ordered Rb2AuBr0.5Cl0.5 [P2/m] by r2SCAN+rVV10 → volume of the unit cell 311.2 Å³, number of atoms in the cell 8, volume per atom 38.90 Å³
antiperovskite SnBa3O [Pm-3m] by LDA → volume of the unit cell 153.5 Å³, number of formula units Z 1
As5P3 [P3m1] by LDA (remark: doubtful: it relaxed to a cell whose proportions differ from the given one's by over 8%) → volume of the unit cell 166.2 Å³, number of atoms in the cell 8
Ca2Rh6GaSnGe2 [P-6m2] by SevenNet-0 (machine-learned potential) → volume of the unit cell 219.7 Å³, number of atoms in the cell 12
titanium orthosilicate [Cmmm] by SCAN → volume of the unit cell 109.0 Å³, number of formula units Z 2
RhIr2La4 [C2/m] by PBEsol → volume of the unit cell 384.3 Å³, number of atoms in the cell 14
IrAlSr4O8 [P21/c] by r2SCAN → volume of the unit cell (Z = 4) 798.0 Å³, volume per atom 14.25 Å³
L21 TaCo2Si by r2SCAN → volume of the unit cell 199.8 Å³, number of atoms in the cell 16